When Pb2OI2 (Ibam) is calculated with r2SCAN+rVV10, the energy relative to the most stable decomposition products is 29 meV/atom.